Calculated properties

Crystal  Space group  Method  Remark  Total magnetic moment [μB/formula unit]
Cs3LaV2O8  P-3m1  r2SCAN+rVV10  -  0.00
TlCuCd2Sb2Se2S4  I-4  DFT-r2SCAN  -  0.00
Pt3Ni2Al  Cmmm  DFT-HSE06  doubtful: the cells may be in different spin or electronic states, so their differences needn't come from the stated change; another spin order may be lower  2.73
Rb2AgMnCl6  I4/mmm  DFT-PBE  -  4.0
NaNi2Pt4Au3  R-3m  DFT-r2SCAN  -  0.00
SrCaMn8As4  P2/m  DFT-r2SCAN  doubtful: the cells may be in different spin or electronic states, so their differences needn't come from the stated change; another spin order may be lower  25.63
spinel MnRh2O4  -  PW91  -  0.00
Ca3SiSe5  R3m  DFT-r2SCAN  -  0.00
PbMn2SeTe2  P3m1  DFT (LDA)  not the ground state  9.89
pyrochlore Lu2Ti2O7  Fd-3m  r2SCANh  -  0.00
Co2NiGeSi2  P4/mmm  DFT-PBEsol  another spin order may be lower  0.76
Ba2EuCaMg2  I4/mmm  DFT-HSE06  not the ground state  7.51
VSiO3  C2/c  r2SCAN+U  -  0.00
TiRuFeAl  F-43m  BEEF-vdW  other calculations of this phase find no net moment  0.75
Ho3Au4  R-3  DFT-PBE  4f moments left out  0.00
YAg3Te3  R-3  r2SCAN+rVV10  -  0.00
Re2Os2Ir  Cmcm  DFT-r2SCAN  -  0.00
LuGaGeO5  Pbam  DFT-r2SCAN  -  0.00
Ni5Ge  Cmmm  DFT-r2SCAN  -  2.09
Li5Tl2  R-3m  DFT-r2SCAN  -  0.00
K2LiFeCl6  Fm-3m  r2SCAN+U  -  0.00
TlCuO  P4/nmm  r2SCAN+U  -  0.00
Ag3HgVO4  R3m  DFT-r2SCAN  -  0.00
KVO3  Pbcm  r2SCAN+rVV10  -  0.00